Calculated properties

Within r²SCAN, Zr₆CrBr₁₂ [R3̄] is found to have a volume of the conventional unit cell (hexagonal axes) of 1663 Å³ and a number of atoms in the cell of 57.